With HSE, we obtain for MgSc2O4 (No. 227) a total spin moment of 0.00 μB/formula unit.

Calculations on CsFeWO5 (No. 144) with r2SCAN+rVV10 yield a net moment of 0.00 μB/formula unit.

Calculations on Hf15RuO32 (No. 1) with r²SCAN (remark: the magnetic order is undecided) yield a magnetic moment per formula unit of 2.00 μB.

Calculations on NaCl-type ThN with r²SCAN yield a magnetic moment per formula unit of 0.00 μB.

Calculations on NiW2O6 (Pbcn) with r2SCAN+U yield a magnetic moment of 0.00 μB/formula unit.

Calculations on V2BrCl3 (No. 166) with r²SCAN yield a net magnetic moment of 0.00 μB per formula unit.

With r2SCAN+U, we obtain for Mg3Fe3O8 (No. 44) a total spin moment per formula unit of 4.00 μB.

Calculations on Fe2Co5Ge (No. 55) with HSE yield a total magnetic moment of 14.82 μB/formula unit.